DFT results

[r2SCAN+rVV10] RbMgBrCl2 [P4/mmm]: hole mass (in the ab plane) = 2.9 m_e, hole mass (along c) = 0.84 m_e
[r2SCAN+rVV10] CaLaAuTe3 [Cmcm]: hole mass (along c) = 0.49 m_e, hole mass (along a) = 0.73 m_e, hole mass (along b) = 1.6 m_e
[r2SCAN+rVV10] Ba2MgSe3 [Pnma]: hole mass (along c) = 0.67 m_e, hole mass (along a) = 1.3 m_e, hole mass (along b) = 3.4 m_e
[DFT (r2SCAN)] LiPtF5 [C2/c]: hole mass (at 7° from the normal to the bc plane) = 5.7 m_e, hole mass (along b) = 5.9 m_e, hole mass (at 7° from c) = 19 m_e